{"formula": "Pd5Ag3Au4", "sg": "Pmm2", "xc": "the Boltzmann equation for a metal (r2SCAN, scaled by Ziman's formula, with PBEsol's spin-orbit correction)", "phonon-limited resistivity at 77 K by Ziman's formula in r2SCAN, with any correction for spin-orbit coupling [μΩ cm]": 0.74}